Calculations on InAlTe2 (space group C2/m) with DFT-PBEsol yield a density of states within about 0.4 eV of the Fermi energy of 0.312 states/eV per atom and a highest phonon frequency at q = 0 for the cell used in the calculation of 253.8 cm-1.

Calculations on C10H8MnO6 (space group C2/c) with r2SCAN+rVV10 yield a band gap pressure coefficient of 75.2 meV/GPa, a calculated change in band gap per unit volumetric strain of -0.78 eV, a calculated derivative of the smallest direct gap with respect to ln V of -0.78 eV, a d ln μ/d ln V of the magnetic moment μ of 0.06 and a bulk modulus −V(∂P/∂V) of 10.3 GPa.

Calculations on a Te vacancy defect in As2Sn2Te5 (space group P-3m1) (Wyckoff position 2d (1/3, 2/3, 0.42)) with r2SCAN+rVV10 with HSE06 band edges (remark: further charges may be stable) yield a charge-state transition level (+2/0) referenced to the VBM of 0.08 eV and a charge-state transition level (+2/0) under the CBM of 0.21 eV.

With DFT-r2SCAN, we obtain for ordered Mg0.2Zn0.8S (space group Cmc2_1) a bulk elastic modulus of 74 GPa.

With HISS, we obtain for Co2HfSi2 (space group I4/mmm) (-2% (110) biaxial strain) a density of states within about 0.2 eV of the Fermi energy of 0.254 states/eV per atom, an energy relative to the unstrained structure of 16.75 meV/atom and an average in-plane stress (tensile positive) of -10.80 GPa.

Calculations on C8H24Cl2CuN4O8 (space group P-1) with DFT-HSE06 yield a largest sphere-integrated Cu moment magnitude of 0.67 Bohr magnetons.

Calculations on Tl2HgSnBr4 (space group C2/m) with r2SCAN+rVV10 yield an electron effective mass along b of 0.30 m_0, a me* (13° from a*) of 0.32 m_0 and an electron mass 13° off the c-axis of 0.39 m_0.

Calculations on Na3NpS6Sc2 (space group C2/m) with DFT-r2SCAN yield an energy separation to the next valence band of the same spin of 0.00 eV.

With DFT-PBEsol, we obtain for In3PSb2 (space group Imm2) (remark: without LO-TO splitting) a highest phonon wavenumber at q = 0 (without LO–TO splitting) of 301 cm-1.

Calculations on Br4HfI2In2 (space group C2/m) with r2SCAN+rVV10 yield a me* of 1.60 m_0.

With DFT-r2SCAN, we obtain for GaLa4Pd (space group C2/c) an unsigned quadrupole coupling constant (QCC) of Ga of 16.3 MHz and a position of the highest-frequency peak in the gallium NQR spectrum of 8.71 MHz.

With DFT-r2SCAN, we obtain for Sc3Cu2Al7 (space group R-3m) an intraband plasma frequency of 3.61 eV, a √⟨v_F²⟩ of 4.50 ×10⁵ m/s, a figure of merit ρ0λ of 18.1 ×10⁻¹⁶ Ω m², a minimum plasma frequency of 3.34 eV, an ωp,max of 3.74 eV and a figure of merit ρλ along the optimal transport axis of 16.9 ×10⁻¹⁶ Ω m².

With r2SCANh, we obtain for YAlO3 (yttrium orthoaluminate) (space group Pbcm) a calculated E_gap of 6.83 eV.

With r2SCAN+U, we obtain for 6H-perovskite Ba3Ir2NiO9 a r.m.s. amplitude of thermal vibration of Ba along the c-axis at T = 298 K of 0.092 Å, an rms displacement of Ba perpendicular to c at 298 K of 0.084 Å, a r.m.s. amplitude of thermal vibration of Ni along the c-axis at T = 298 K of 0.072 Å, an rms displacement of Ni perpendicular to c at 298 K of 0.070 Å, a r.m.s. amplitude of thermal vibration of Ir along the c-axis at T = 298 K of 0.063 Å and an rms displacement of Ir perpendicular to c at 298 K of 0.061 Å.

With PET-OMat-S+D3(BJ) (machine-learned potential), we obtain for a neutral S vacancy defect (2-fold site) in CaS4Sn2 (space group Ama2) (28-atom supercell, elemental reference states) a ΔEf of 0.75 eV.

With r2SCANh, we obtain for filled skutterudite CeFe4P12 (space group Im-3) an isotropic shear modulus of 149 GPa, an isotropic modulus of elasticity E of 344 GPa, a Poisson's ratio (polycrystalline average) of 0.154, a stiffness matrix element C11 of 376 GPa, a stiffness matrix element C12 of 60.7 GPa and a stiffness matrix element C13 of 60.7 GPa.

With r2SCAN+rVV10, we obtain for C12H9CdCl2N3 (space group P-1) a formation energy relative to the convex hull of 179 meV/atom, a cohesive energy (E_coh) of 5.06 eV per atom and a volumetric mass density of 2.15 g/cm3.

Calculations on AgNb2Se4 (space group P3m1) with DFT-r2SCAN yield a G of 23 GPa and a modulus of elasticity of 58 GPa.

Calculations on Ca8BiSbTe4Br2 (space group C222) with sX-LDA yield a calculated E_gap of 0.82 eV.

With DFT-HSE06, we obtain for K2PuSnTe4 (space group P2/m) a calculated E_gap of 0.00 eV.

Calculations on CGaW2 (space group R-3m) with MS2 (remark: doubtful: it includes the strain energy of another functional's geometry) yield a formation energy from the elements of 0.19 eV per atom.

Calculations on AlCo6 (space group R-3) (at 6 GPa) with PBEsol+DMFT yield a maximum long-time d-shell magnetic moment in the paramagnetic phase of 0.985 Bohr magnetons, a maximum equal-time d-shell moment of 1.640 Bohr magnetons and a ratio of the quasiparticle effective mass to the band mass of 3.130.

Calculations on Y2S3 (yttrium sulfide) (space group Pnma) (absolute temperature 600 K) with DFT-r2SCAN yield a median mean free path (MFP) of heat-conducting phonons of 9.6 nm, a median group velocity vg of the heat carriers of 2.8 km/s and a median lifetime of the phonons responsible for heat conduction of 2.8 ps.

Calculations on B2 AlIr (space group Pm-3m) (+2.25% (110) biaxial strain) with M06-SX yield a calculated E_gap of 0.00 eV.